Computed values

Q: What does GGA-PBEsol give for BAl₆P₂As₅ (Imm2) (-0.5% equibiaxial strain in (001))?
A: The m_h* (harmonic average over directions) is 0.281 mₑ, the total energy per atom referenced to zero strain is 0.417 meV/atom and the average in-plane stress (tensile positive) is -0.636 GPa.